crystal; method; remark; computed insulator band gap [eV]
amorphous La0.6Al0.4O1.29N0.14 on 4H-SiC; dielectric-dependent PBE0; a learned potential made the glass; 4.91